First-principles data

Compound	Space group	Functional	Interband ε<sub>2</sub> averaged over 800–2500 nm
Hf<sub>2</sub>PdAl<sub>3</sub>	P6<sub>3</sub>/mmc, #194	r2SCAN meta-GGA	36